Calculated properties

double perovskite Ca2FeOsO6 (space group P21/c), (010) surface, 11.0 Å film
functional: r2SCAN meta-GGA
remark: doubtful: the run may have ended in a false, metastable or unconverged electronic or spin state
surface ionization potential: 4.96 eV

amorphous Si71P15Al14 oxide
functional: r²SCAN+rVV10
remark: a learned potential made the glass; the cells have voids
mass density: 2.33 g/cc

tetragonal SrHCl (001) grown on cubic InSb (100)
functional: r²SCAN+rVV10 with HSE06 band edges
barrier height for holes going from SrHCl to InSb: -2.52 eV
barrier height for electrons going from InSb to SrHCl: 2.43 eV

NbCuGa (space group Amm2)
functional: r2SCAN meta-GGA
imaginary dielectric function ε2 (interband only) at 0.5 eV: 55
imaginary dielectric function ε2 (interband only) at 0.75 eV: 49
imaginary dielectric function ε2 (interband only) at 1 eV: 48
imaginary dielectric function ε2 (interband only) at 1.25 eV: 47
imaginary dielectric function ε2 (interband only) at 1.5 eV: 35
imaginary dielectric function ε2 (interband only) at 2 eV: 22

Y₆RuI₁₀ (space group P1̄)
functional: r²SCAN+rVV10
elastic stiffness C24: -1.0 GPa
elastic stiffness C25: -1.0 GPa
elastic stiffness C26: -3.7 GPa
elastic stiffness C34: -5.7 GPa
elastic stiffness C35: -4.1 GPa
elastic stiffness C36: 0.6 GPa

Y₂BrCl₂ (space group C2/m)
functional: r2SCAN meta-GGA
non-SOC r2SCAN band gap: 0.85 eV

TlUOBr₄ (space group C2/m)
functional: r²SCAN+rVV10
5f orbital population per U atom (occupied states): 2.7
centroid of the occupied U 5f PDOS (E_VBM = 0): -1.35 eV
2p orbital population per O atom (occupied states): 4.4
centroid of the occupied O 2p PDOS (E_VBM = 0): -3.85 eV
4p orbital population per Br atom (occupied states): 5.2
centroid of the occupied Br 4p PDOS (E_VBM = 0): -1.76 eV

ordered SnAs₀.₅P₀.₅ (space group R3m)
functional: HSE06 hybrid DFT
calculated energy gap: 0.99 eV